DFT results

1. CoNiPt (Imm2): r2SCAN heat of formation -0.10 eV/atom
2. FePt6Au (P4/mmm): r2SCAN reflectivity (450 nm) 68 %, reflectivity (550 nm) 71 %, reflectivity (633 nm) 73 %, reflectivity (650 nm) 73 %
3. CsBeAs (C2/m): r2SCAN+rVV10 b-axis electron effective mass 0.45 m0, conduction-band effective mass 15° off the bc-plane normal 0.81 m0, electron effective mass at 15° from the c axis 2.6 m0
4. Bi₃Te₂Se₂ (C2/m), (001) surface plane, 14.8 Å thick film: r2SCAN γ_surf 0.16 J m⁻²
5. C40 tungsten disilicide: HSE06 + SOC electrical conductivity per relaxation time σ/τ of the undoped material at 300 K 0.0012 ×10¹⁸ per Ω m s, electrical conductivity per relaxation time σ/τ of the undoped material at 600 K 0.18 ×10¹⁸ per Ω m s, electrical conductivity per relaxation time σ/τ of the undoped material at 900 K 1.3 ×10¹⁸ per Ω m s
6. MnNb2O3 (P4/mmm), (001) surface: PBEsol γ_surf 2.07 J m⁻²
7. a-Al₂HfO₅, sulfur substituting for oxygen (SO), mean of the individual site values: r2SCAN (remark: the same calculation in HSE06 failed its lab check; a learned potential made the glass) (2+/1+) charge transition level above the VBM 1.51 eV, (1+/0) charge transition level above the VBM 0.81 eV, (0/1-) charge transition level above the VBM 4.45 eV, (2+/0) charge transition level above the VBM 1.16 eV
8. Ba₂SmMoO₆ (P1̄): r2SCAN+U and HSE06 frequency of the most intense IR-active phonon 530 cm⁻¹, intensity of the strongest infrared line 2346 km/mol, total infrared intensity 13180 km/mol, ω_LO,max 740 cm⁻¹
9. Cu2AlGeS4 (I-42m): r2SCAN absorptive part of the interband relative permittivity at 0.5 eV 0.00, absorptive part of the interband relative permittivity at 0.75 eV 0.43, absorptive part of the interband relative permittivity at 1 eV 2.5, absorptive part of the interband relative permittivity at 1.25 eV 3.3, absorptive part of the interband relative permittivity at 1.5 eV 3.5, absorptive part of the interband relative permittivity at 2 eV 3.2
10. MgMoB4 (P6/mmm): r2SCAN ⟨V_Bader⟩(Mg) 4.9 Å^3, ⟨V_Bader⟩(Mo) 11.8 Å^3, ⟨V_Bader⟩(B) 9.4 Å^3
11. BaCaAg2P2 (P-3m1): r2SCAN heat of formation -0.87 eV/atom
12. SrMgZn₂In₂ (P3̄m1): r2SCAN heat of formation -0.29 eV/atom
13. Sr3Se2Te (P-3m1): PET-OMAD-S (machine-learned potential) heat of formation -1.96 eV/atom
14. TiTaW (P3m1): r2SCAN volume 16.8 A^3/atom
15. AgIn₃Se₅ (P1): r2SCAN and r2SCAN+rVV10 refractive index with the optical electric field at polar angle 13° from the z-axis and azimuthal angle 134° from the x-axis 2.706, refractive index with the optical electric field at polar angle 82° from the z-axis and azimuthal angle 5° from the x-axis 2.748, refractive index with the optical electric field at polar angle 80° from the z-axis and azimuthal angle −87° from the x-axis 2.776
16. AgSnO(PO₄) (C2/c): r2SCAN silver 4d occupation number per atom 9.9, occupied Ag 4d band centre relative to the VBM -1.20 eV, tin 5s occupation number per atom 0.6, occupied Sn 5s band centre relative to the VBM -8.40 eV, tin 5p occupation number per atom 0.9, occupied Sn 5p band centre relative to the VBM -6.18 eV
17. B₂AsN (P4̄m2): SG4 lowest zone-centre optic mode frequency (negative when imaginary) 296.8 cm⁻¹
18. Ag₂MgF₄ (I4/mmm): r2SCAN volume 13.2 A^3/atom
19. CaCu₂O₂ (I4₁/amd), (100) surface plane, terminated at a different atomic plane: r2SCAN+U+rVV10 (remark: may be polar) γ_surf 1.16 J m⁻²
20. Rb2NiVS4 (Fddd): r2SCAN+rVV10 CBM effective mass 8.60 m0
21. BaPtAl₂ (R3m): rev-vdW-DF2 density of electronic states g(E) within roughly 0.2 eV on either side of the Fermi level 0.729 states/eV per atom, average Fermi velocity 3.539 10⁵ m/s
22. monoclinic Cr₃Se₄: r2SCAN dν/dP of the highest-wavenumber mode 4.0 cm-1/GPa, −∂ln ν/∂ln V for the topmost phonon mode 0.99, minimum phonon Gruneisen parameter with a low-frequency cutoff of 50 cm-1 0.1, bulk modulus B 70 GPa
23. a-Si₂₀.₈Ba₁₁.₅Zr₄.₈O₆₂.₈: r2SCAN with HSE06's shift (remark: a learned potential made the glass) theoretical band gap energy by the Tauc method 5.77 eV, RI at 633 nm 1.681
24. CaMgAuSi2 (I-4m2): PBEsol K_0 80 GPa
25. Ba₂HfTiN₄ (P4mm): r2SCAN shortest Ti–N bond length 1.80 angstrom, shortest Hf–N bond length 1.99 angstrom, shortest Ba–N bond length 2.83 angstrom
26. SrAg₂ScF₈ (P1̄): r2SCAN mean Bader effective charge Q_B of Ag 1.07 e, mean Bader effective charge Q_B of Sr 1.73 e, mean Bader effective charge Q_B of Sc 2.26 e, mean Bader effective charge Q_B of F -0.77 e
27. Co₃Ge (I4/mmm): r2SCAN (remark: doubtful) crystal density 9.240 g cm⁻³, mean NN distance 2.497 angstrom, lattice parameter a 3.598 angstrom, c-axis lattice parameter 6.926 angstrom, average distance from the Co site to its 12 nearest neighbors 2.513 angstrom
28. La₂ZnPdO₆ (P2₁/c), interstitial hydrogen atom (Hᵢ): r2SCAN with HSE06 band edges (1+/0) charge transition level above the VBM 2.35 eV, (1+/0) charge transition level below the CBM 0.58 eV, (0/1-) charge transition level above the VBM 2.77 eV, (0/1-) charge transition level below the CBM 0.17 eV
29. BaSn₄Sb₂ (R3̄m): r2SCAN+rVV10 reflectivity (450 nm) 62 %, reflectivity (550 nm) 64 %, reflectivity (633 nm) 66 %, reflectivity (650 nm) 66 %
30. YIrSi (Pnma): r2SCAN mean Bader effective charge Q_B of Y 1.70 e, mean Bader effective charge Q_B of Ir -1.78 e, mean Bader effective charge Q_B of Si 0.08 e
31. ZnInGaO4 (R3m), As on O's site, site 3a at 0 0 0.36: HSE06 (remark: further charges may be stable) luminescence band width at 300 K for capture of a hole by the defect with charge -1 0.51 eV
32. Nb3SBr7 (P3m1), Te on Br's site, site 3d at 0.83 0.17 0.73: r2SCAN+rVV10 with HSE06 band edges luminescence band width at 300 K for capture of a hole by the defect with charge -1 0.25 eV